formula  symmetry  theory  result
Ge₃HfSiW  C2  PET-OMat-S (machine-learned potential)  unit-cell volume 193.5 Å³; number of formula units Z 2
Ba3V2O8  R-3m  DFT (r2SCAN)  unit-cell volume (hexagonal axes) 620.1 Å³; number of atoms in the cell 39
Ba4PuRu3O12  R-3m  DFT (r2SCAN)  unit-cell volume (hexagonal axes, 60 atoms) 872.4 Å³; volume per atom 14.54 Å³
Al₂Co₃CuZr₂  P3m1  DFT (r2SCAN)  unit-cell volume 119.2 Å³; number of formula units Z 1